First-principles data

Within PBEsol+D3(BJ), InSbS3 in Cmc21 (-2.4% uniaxial strain along [010]) is found to have a strain energy per atom of 2.659 meV atom⁻¹ and an axial stress under uniaxial loading (tensile positive) of -1.650 GPa.
Within PET-MAD-S 1.6 (machine-learned potential), InAl3N4 in P3m1 (+3% strain applied along the [0001] axis) is found to have a strain energy per atom of 10.34 meV atom⁻¹ and an axial stress under uniaxial loading (tensile positive) of 9.586 GPa.